orthorhombic B2 C2 Mg1 in Pnnm, No. 58 by GGA-PBEsol => volume of the conventional unit cell 91.53 Å³, number of atoms in the cell 10, volume per atom 9.153 Å³
hexagonal copper nitride (Cu₃N) in P6₃22, No. 182 by GGA-PBE => unit cell volume (8 atoms) 90.46 Å³
RbNaPb2SbAs in Cm by GGA-PBEsol => cell volume 804.5 Å³, number of atoms in the cell 24
ScAlCO in R-3m by r²SCAN+rVV10 => unit cell volume (hexagonal axes, 24 atoms) 276.7 Å³
rhombohedral Ge1 Si10 Sn3 in R3m, No. 160 by r²SCAN => volume of the conventional unit cell (hexagonal axes) 973.0 Å³, number of atoms in the cell 42
ScHfZnSn in P4mm by rev-vdW-DF2 => unit cell volume (Z = 1) 79.66 Å³
CdSe in Pmmn by Stillinger-Weber (force field) => unit cell volume (12 atoms) 388.3 Å³
hexagonal Hf3 Sc1 Zr2 in P6̄2m, No. 189 by r²SCAN => unit cell volume 137.6 Å³, number of atoms in the cell 6, volume per atom 22.93 Å³